DFT results

- AlAgSeS in P3m1: DFT-HSE06 mass per unit volume 5.131 g/cc, mean nearest-neighbor separation 2.490 Å, unit-cell parameter a 3.623 Å, lattice parameter c 21.00 Å, mean bond length between the Al site and its 6 nearest neighbours 2.493 Å
- La4O4Se2S in Amm2: DFT-r2SCAN me* 0.37 m_0
- cubic sodium tetraselenoantimonate: r2SCAN+rVV10 n(Sb 5s) per atom summed over filled states 1.4, occupied Sb 5s band centre relative to the VBM -10.28 eV, n(Sb 5p) per atom summed over filled states 2.7, n(Se 4p) per atom summed over filled states 4.8, occupied Se 4p band centre relative to the VBM -1.78 eV
- LaAu2Ge2 in P4/nmm: DFT-r2SCAN imaginary part of the interband dielectric function at 0.5 eV 68, imaginary part of the interband dielectric function at 0.75 eV 43, imaginary part of the interband dielectric function at 1 eV 32, imaginary part of the interband dielectric function at 1.25 eV 20, imaginary part of the interband dielectric function at 1.5 eV 16, imaginary part of the interband dielectric function at 2 eV 22
- LiNbO2 in P63/mmc, electrons: HSE06 + SOC thermoelectric power (TEP) at 300 K with doping of 1e+18 per cubic centimetre -642 uV/K, thermoelectric power (TEP) at 300 K with doping of 1e+19 per cubic centimetre -445 uV/K, thermoelectric power (TEP) at 300 K with doping of 1e+20 per cubic centimetre -263 uV/K, thermoelectric power (TEP) at 300 K with doping of 1e+21 per cubic centimetre -143 uV/K
- scheelite-type yttrium vanadate, biaxially strained by -1.2% in the (100) plane: DFT-HSE06 calculated bandgap energy 4.45 eV [expt.: unstrained YVO4 (I41/amd): band gap 3.8 eV]
- HfFePtAl in F-43m, zinc incorporated on the aluminum sublattice, substitution level 1/8: DFT-PBEsol D(E) averaged from about 0.4 eV below to about 0.4 eV above EF 0.511 states/eV per atom, spin polarization P close to the Fermi level 41.28 %, total magnetization of the cell 7.012 μ_B, maximum site-projected spin moment 1.001 μ_B
- InGa2TiBr6 in P-1: r2SCAN+U+rVV10 shifted to the HSE06 gap calculated excess of the optical onset over the energy gap 0.31 eV, absorption threshold for vertical transitions at α = 10 μm⁻¹ 1.85 eV
- BaSrAu in Pbca: DFT-r2SCAN N_5d(EF) of Ba in states/(eV·Ba atom) 1.18, N_4d(EF) of Sr in states/(eV·Sr atom) 0.79, N_5d(EF) of Au in states/(eV·Au atom) 0.041
- elemental sulfur in P3221: r2SCAN+rVV10 and r2SCAN conduction-band Fröhlich electron–phonon coupling constant 0.040, polaron binding energy for electrons 1.0 meV, electron polaron effective mass 0.63 m_0, valence-band Fröhlich constant 0.058, h⁺ polaron binding energy 1.5 meV, hole polaron effective mass 1.5 m_0
- SrPt2ZnMg in I-4m2: DFT-PBEsol ab-plane ρ × λ 18.76 10⁻¹⁶ Ω m², (ρλ)_c 11.26 10⁻¹⁶ Ω m², VRH Poisson's ratio 0.347, longitudinal sound speed in the polycrystalline material 3.684 km s⁻¹, S-wave velocity of the polycrystalline material 1.782 km s⁻¹, elastic Debye temperature θD 219.3 K
- Y6Ge3S14 in P3, neutral germanium vacancy, 1c position, (x, y, z) = (2/3, 1/3, 0.22), germanium-rich regime: DFT-r2SCAN E_f -0.67 eV